Simulation summary

DFT-r2SCAN predicts that MgSnSr (P4/nmm) has an energy above the convex hull of 0.0 meV/atom, an energy of cohesion of 2.92 eV atom⁻¹, a total DOS at the Fermi energy of 0.04 per eV per atom, a Sommerfeld parameter γ from the bare DOS at EF of 0.27 mJ/(mol K²), a D_calc of 4.22 g/cm^3 and a formation energy per atom including spin-orbit coupling of -0.667 eV atom⁻¹.
DFT-r2SCAN gives HfTiRu2H6 (Amm2) an energy above the convex hull of 31 meV/atom, an energy of cohesion of 4.12 eV atom⁻¹, a total DOS at the Fermi energy of 0.27 per eV per atom, a Sommerfeld parameter γ from the bare DOS at EF of 6.4 mJ/(mol K²), a D_calc of 8.75 g/cm^3 and a formation energy per atom including spin-orbit coupling of -0.352 eV atom⁻¹.